* Ag2Se [Pm-3m]: GGA-PBE unit cell volume (18 atoms) 1453 Å³